When A15 Cr3Os is calculated with PBEsol+DMFT, the largest long-lived d-shell local moment in the paramagnetic state is 0.312 Bohr magnetons, the maximum instantaneous local moment of a d shell is 1.986 Bohr magnetons and the quasiparticle mass enhancement factor m*/mb is 1.288.
We ran r²SCAN + spin-orbit coupling on negative charge carriers (e⁻) in Al2Mo3O12 [No. 60] (remark: The electrons are so heavy that they may hop rather than move in bands, which the calculation assumes) and found that its thermoelectric power at 300 K and a carrier density of 1e+18 cm⁻³ is -749 uV/K, its thermoelectric power at 300 K and a carrier density of 1e+19 cm⁻³ is -551 uV/K, its thermoelectric power at 300 K and a carrier density of 1e+20 cm⁻³ is -353 uV/K and its thermoelectric power at 300 K and a carrier density of 1e+21 cm⁻³ is -160 uV/K.
When CrSn12 [No. 204] is calculated with HSE12s, the theoretical electronic band gap is 0.00 eV.
When MnNi4Si [C2/m] is calculated with DFT (r2SCAN), the elastic stiffness C11 is 296 GPa, the elastic stiffness C12 is 192 GPa, the elastic stiffness C13 is 110 GPa, the elastic stiffness C22 is 260 GPa, the elastic stiffness C23 is 176 GPa and the elastic stiffness C33 is 302 GPa.
We ran DFT (r2SCAN) on Ca4LaO(BO3)3 [No. 8] and found that its maximum longitudinal piezoelectric stress coefficient is 1.06 C m⁻², its largest longitudinal piezoelectric charge coefficient is 9.8 pC/N, its max. piezo charge constant d (shear mode) is 18.9 pC/N, its hydrostatic d coefficient magnitude is 2.9 pC/N, its maximum longitudinal piezoelectric voltage coefficient is 81.2 mV m/N and its max. coupling kt² is 5.8 %.
We ran r²SCAN+rVV10 with HSE06 band edges on orthorhombic As2SO6(001) covered by hexagonal rhenium(0001) (remark: this method failed a lab check: a barrier's change between two metals on one substrate) and found that its n-SBH is 2.95 eV and its p-SBH is 2.77 eV.
When BaSr3Co4O12 [No. 1] is calculated with r²SCAN+U (remark: without LO-TO splitting), the highest Γ-point phonon frequency is 683 cm⁻¹.
We ran HSE06 + spin-orbit coupling on electrons in CdSb2O6 [P-31m] and found that its (PF/τ)_max (300 K) is 2.2 ×10¹⁰ W/(m K² s), its (PF/τ)_max (600 K) is 6.1 ×10¹⁰ W/(m K² s) and its (PF/τ)_max (900 K) is 11 ×10¹⁰ W/(m K² s).
When a (001)-oriented surface of Ba5Bi2O9(O2) [No. 5] (top layer half a layer of O, then Ba, O and O, from the bulk band edges) is calculated with hybrid DFT (HSE06), the E_vac − E_CBM is 1.31 eV.
We ran DFT (LDA) on W3ReMn8 [No. 156] (remark: doubtful: it includes the strain energy of another functional's geometry) and found that its E_form is -0.16 eV atom⁻¹.
We ran r²SCAN+rVV10 on monoclinic indium tantalate (010) with a hexagonal Ru7B3(10-10) overlayer and found that its shortest interfacial contact distance is 1.44 angstrom and its interfacial dipole is 0.37 eV.
We ran DFT (r2SCAN) on BaPdZnSi2 [I-4m2] and found that its average partial charge on barium by Bader partitioning is 1.21 e, its average partial charge on palladium by Bader partitioning is -0.68 e, its average partial charge on zinc by Bader partitioning is 0.16 e and its average partial charge on silicon by Bader partitioning is -0.34 e.
When Sc9InAl2 [No. 123] is calculated with DFT (r2SCAN), the partial DOS of Sc 3d states at EF per eV and Sc atom is 0.76, the partial DOS of In 5s states at EF per eV and In atom is 0.003, the partial DOS of In 5p states at EF per eV and In atom is 0.15 and the partial DOS of Al 3p states at EF per eV and Al atom is 0.17.
When K2Nd(NO3)5·2H2O [Fdd2] is calculated with DFT (r2SCAN), the energy separation between the two highest valence bands is 0.00 eV.
We ran r²SCAN+rVV10 with HSE06 band edges on interstitial Bi in orthorhombic Bi2Se3 [Pnma] and found that its (+3/+1) level relative to the valence band maximum is 0.97 eV and its (+3/+1) level's depth below the conduction band minimum is 0.56 eV.
When IrSbXeF12 [No. 9] is calculated with r²SCAN+rVV10, the EFG Vzz (Sb) is 15.2 ×10²¹ V/m², the η of the EFG at Sb is 0.08, the Sb quadrupolar coupling constant CQ (absolute value) is 200 MHz, the highest-frequency Sb NQR line is 60.0 MHz, the EFG Vzz (Xe) is 253 ×10²¹ V/m² and the η of the EFG at Xe is 0.01.
When a (112)-oriented surface of tetragonal Cr2B (treated as non-magnetic) is calculated with DFT (r2SCAN), the E_surf is 3.79 J/m².
We ran DFT (r2SCAN) on Na4GeO4 [No. 2] (at a temperature of 300 K) and found that its frequency below which phonons contribute 50% of κL is 62 cm⁻¹ and its frequency below which phonons contribute 90% of κL is 168 cm⁻¹.
When Y6Ni2Zn [Immm] is calculated with DFT (r2SCAN), the partial DOS of Y 4d states at EF per eV and Y atom is 0.91, the partial DOS of Ni 3d states at EF per eV and Ni atom is 0.35 and the partial DOS of Zn 3d states at EF per eV and Zn atom is 0.013.
We ran r²SCAN with HSE06 band edges on Ti on Ge's site in diamond-cubic Ge [Fd-3m] (in the growth that favours it most) (remark: further charges may be stable) and found that its formation energy at the VBM for charge state +2 is 3.61 eV, its formation energy at the VBM for charge state +1 is 3.41 eV, its formation energy at the VBM for charge state -1 is 3.63 eV, its formation energy at the VBM for charge state -2 is 4.50 eV and its formation energy at the VBM for charge state -3 is 5.70 eV.
We ran HSE06+BSE on C2H6Zn [No. 14] (at a pressure of 2 GPa) and found that its lowest direct exciton binding energy is 0.978 eV, its excitation energy of the lowest-lying bright excitonic state is 4.692 eV and its BSE refractive index at 589 nm is 1.942.
We ran DFT (PBEsol) on Ga3Al2PSb4 [No. 160] (-3.6% uniaxial strain parallel to [11-20]) and found that its electronic density of states near the Fermi level (within about 0.2 eV) is 0.029 states/eV per atom, its ΔE vs. the undeformed cell is 9.455 meV atom⁻¹ and its tension-positive uniaxial stress is -3.159 GPa.
We ran DFT (PBEsol) on Mo2InGaO8 [No. 44] (at a pressure of 7.5 GPa) and found that its cell volume per atom is 10.9 Å³/atom.
We ran phonons alone in r²SCAN, at 300 K on Sc3AlO [Pm-3m] (spin-orbit: if heavy) and found that its intrinsic (phonon-limited) resistivity ρ at 300 K is 31.47 μΩ·cm and its conduction-electron mean free path at 300 K calculated with r2SCAN plus any correction for spin-orbit interaction is 4.6 nm.
We ran LAK on a neutral Ir vacancy (V_Ir) (site 2 of 2) in WTiIr2O8 [No. 35] (supercell size: 24 atoms) and found that its electronic density of states near the Fermi level (within about 0.4 eV) is 0.351 states/eV per atom.
We ran r²SCAN+U on ZnVO3 [No. 15] and found that its cell volume per atom is 10.8 Å³/atom.
We ran HSE06 + spin-orbit coupling on negative charge carriers (e⁻) in TiCoP [No. 62] and found that its (PF/τ)_max (300 K) is 4.3 ×10¹⁰ W/(m K² s), its (PF/τ)_max (600 K) is 9.7 ×10¹⁰ W/(m K² s) and its (PF/τ)_max (900 K) is 11 ×10¹⁰ W/(m K² s).
When amorphous SiO2 on monolayer MoTe2 is calculated with r²SCAN with hybrid band edges (remark: a learned potential made the glass; this method failed its lab check), the electron barrier height is 2.482 eV and the hole barrier height is 5.974 eV.
When TiCrP [No. 189] is calculated with DFT (r2SCAN), the elastic stiffness C11 is 387 GPa, the elastic stiffness C12 is 143 GPa, the elastic stiffness C13 is 123 GPa, the elastic stiffness C33 is 330 GPa and the elastic stiffness C44 is 155 GPa.
We ran hybrid DFT (HSE06) on CaZn2O3 [No. 36] and found that its theoretical lowest direct bandgap is 3.46 eV.
When a (100)-oriented surface of Sr2Pt2Ge [No. 43] (top layer half a layer of Ge, then Sr) is calculated with DFT (r2SCAN), the average surface energy of the two slab faces is 0.88 J/m² and the mean direction-averaged surface stress (tensile positive) is 1.4 N/m.
When CsFeP2O7 [No. 14] is calculated with r²SCAN+U shifted to the HSE06 gap, the 589 nm refractive index along an indicatrix axis inclined at 25° to a is 1.71, the refractive index at 589 nm at 40° to the c axis is 1.75 and the n (E ∥ b, λ = 589 nm) is 1.75.